Simulation summary

According to r2SCAN+DMFT at 600 K, paramagnetic, Ti₆CN₃ (P2₁/m, #11) has a mass enhancement by DMFT of 1.15, an instantaneous local moment by DMFT of 1.535 μB, a lasting local moment by DMFT of 0.08 μB and a paramagnet's gap by DMFT of 0.0 eV.
According to PBEsol+DMFT at 600 K, paramagnetic, lanthanum niobium oxide (LaNb₈O₁₄) (Pbam, #55) has a mass enhancement by DMFT of 1.13, an electronic heat capacity coefficient γ by DMFT, per formula unit of 15.4 mJ/(mol K²), a largest instantaneous local moment along one axis by DMFT of 1.53 μB, a paramagnet's largest lasting local moment along one axis by DMFT of 0.16 μB and a paramagnet's gap by DMFT of 0.0 eV.